compound & symmetry & functional & remark & result \\
\hline
KSn$_{2}$Br$_{5}$ & I4/mcm & r2SCAN+rVV10 & - & volume of the conventional unit cell 984.6 Å³; number of atoms in the cell 32 \\
Zn$_{6}$Sb$_{3}$BrCl$_{2}$ & P31m & PBE+D3(BJ) & - & volume of the conventional unit cell 331.2 Å³; number of formula units Z 1 \\
VMnBe$_{4}$ & F$\bar{4}$3m & GGA-PBE & - & volume of the conventional unit cell 216.7 Å³; number of atoms in the cell 24 \\
Sr$_{2}$CaAl & P4/mmm & r²SCAN & - & volume of the conventional unit cell (4 atoms) 159.7 Å³ \\
NaLi$_{2}$BN$_{2}$ & I4/mmm & optB88-vdW & - & volume of the conventional unit cell (Z = 2) 127.9 Å³; volume per atom 10.66 Å³ \\
TbFe₆Sn₆ & Cmcm & r²SCAN & - & volume of the conventional unit cell 910.5 Å³; number of formula units Z 4; volume per atom 17.51 Å³ \\
CsRb$_{2}$ReO$_{4}$ & I$\bar{4}$2m & r²SCAN & - & volume of the conventional unit cell (Z = 2) 349.3 Å³ \\
BaSrNb$_{6}$O$_{12}$ & R3m & SevenNet-0 (machine-learned potential) & - & volume of the conventional unit cell (hexagonal axes) 763.3 Å³; number of formula units Z 3 \\
SnSi$_{2}$ & P6/mmm & SevenNet-0 (machine-learned potential) & doubtful: it relaxed to a cell whose proportions differ from the given one's by over 8% & volume of the conventional unit cell 64.03 Å³; number of formula units Z 1 \\
LaIn$_{3}$O$_{6}$ & Ia$\bar{3}$ & r²SCAN & - & volume of the conventional unit cell 1149 Å³; number of atoms in the cell 80 \\
Ag2GeSiSe4 & Fmm2 & r²SCAN & - & volume of the conventional unit cell (32 atoms) 796.7 Å³; volume per atom 24.90 Å³ \\
Sr$_{2}$ThLi$_{2}$S$_{5}$ & C2/m & MACE-MPA-0 (machine-learned potential) & - & volume of the conventional unit cell 469.6 Å³; number of formula units Z 2 \\